DFT results

We ran r2SCAN meta-GGA on ZnCuRhTi (I-4m2, tetragonal) and found that its bulk resistivity times mean free path along the axis where the product is largest is 64.8 ×10⁻¹⁶ Ω m².
We ran r2SCAN meta-GGA on CaPdSi2 (Cmcm) and found that its bulk resistivity times mean free path along the axis where the product is largest is 24.3 ×10⁻¹⁶ Ω m².
When CuZr5Ge3 (P6_3/mcm, hexagonal) is calculated with r2SCAN meta-GGA, the bulk resistivity times mean free path along the axis where the product is largest is 36.2 ×10⁻¹⁶ Ω m².
When RhZr5Sb3 (P6_3/mcm, hexagonal) is calculated with r2SCAN meta-GGA, the bulk resistivity times mean free path along the axis where the product is largest is 26.2 ×10⁻¹⁶ Ω m².
We ran r2SCAN meta-GGA on Sn2Rh9Ta (P4/mmm, tetragonal) and found that its bulk resistivity times mean free path along the axis where the product is largest is 18.0 ×10⁻¹⁶ Ω m².
We ran r2SCAN meta-GGA on InPt5Mn2 (Pbam, orthorhombic) and found that its bulk resistivity times mean free path along the axis where the product is largest is 22.0 ×10⁻¹⁶ Ω m² and its transport spin polarization is 60 %.
We ran r2SCAN meta-GGA on HfZr5Rh6 (C2/m) and found that its bulk resistivity times mean free path along the axis where the product is largest is 39.1 ×10⁻¹⁶ Ω m².
We ran r2SCAN meta-GGA on Ga2Ir3Fe3 (Pmmm, orthorhombic) and found that its bulk resistivity times mean free path along the axis where the product is largest is 34.6 ×10⁻¹⁶ Ω m².
When Sn3Cu10 (P6_3/m, hexagonal) is calculated with r2SCAN meta-GGA, the bulk resistivity times mean free path along the axis where the product is largest is 14.5 ×10⁻¹⁶ Ω m².
When CrSiSe2F (P4/mmm, tetragonal) is calculated with r2SCAN meta-GGA, the bulk resistivity times mean free path along the axis where the product is largest is 27.9 ×10⁻¹⁶ Ω m².
When Al3Mn (P4_2/mnm, tetragonal) is calculated with r2SCAN meta-GGA, the bulk resistivity times mean free path along the axis where the product is largest is 140 ×10⁻¹⁶ Ω m².
We ran r2SCAN meta-GGA on Al4Au3Ca2Ge2 (Cmmm, orthorhombic) and found that its bulk resistivity times mean free path along the axis where the product is largest is 30.6 ×10⁻¹⁶ Ω m².
We ran r2SCAN meta-GGA on Zn2PtCo (P4/mmm, tetragonal) and found that its bulk resistivity times mean free path along the axis where the product is largest is 17.0 ×10⁻¹⁶ Ω m².
When InAuSc (P-62c, hexagonal) is calculated with r2SCAN meta-GGA, the bulk resistivity times mean free path along the axis where the product is largest is 93.9 ×10⁻¹⁶ Ω m².
We ran r2SCAN meta-GGA on Rh5Zr4Ca (P4/mmm, tetragonal) and found that its bulk resistivity times mean free path along the axis where the product is largest is 14.6 ×10⁻¹⁶ Ω m².
When SnGa4Ag (C2/m, monoclinic) is calculated with r2SCAN meta-GGA, the bulk resistivity times mean free path along the axis where the product is largest is 14.2 ×10⁻¹⁶ Ω m².
We ran r2SCAN meta-GGA on NbZr2Ca3N6 (C2/m, monoclinic) and found that its bulk resistivity times mean free path along the axis where the product is largest is 26.3 ×10⁻¹⁶ Ω m².
When Ga6Mg5Sc (Immm, orthorhombic) is calculated with r2SCAN meta-GGA, the bulk resistivity times mean free path along the axis where the product is largest is 12.4 ×10⁻¹⁶ Ω m².
We ran r2SCAN meta-GGA on W2Nb4Ta3 (C2/m, monoclinic) and found that its bulk resistivity times mean free path along the axis where the product is largest is 7.94 ×10⁻¹⁶ Ω m².
When Ag4Br3Cl2 (C2/c, monoclinic) is calculated with r2SCAN+rVV10, the bulk resistivity times mean free path along the axis where the product is largest is 161 ×10⁻¹⁶ Ω m².
We ran r2SCAN meta-GGA on Pt3Mg2Sc (P4/mmm, tetragonal) and found that its bulk resistivity times mean free path along the axis where the product is largest is 21.2 ×10⁻¹⁶ Ω m².
We ran r2SCAN meta-GGA on SrAg3Ga3 (P21/m) and found that its bulk resistivity times mean free path along the axis where the product is largest is 26.3 ×10⁻¹⁶ Ω m².
We ran r2SCAN meta-GGA on AuAgY (I4mm, tetragonal) and found that its bulk resistivity times mean free path along the axis where the product is largest is 17.0 ×10⁻¹⁶ Ω m².
We ran r2SCAN+rVV10 on La6AsTe3S2 (C2/m, monoclinic) and found that its bulk resistivity times mean free path along the axis where the product is largest is 57.5 ×10⁻¹⁶ Ω m².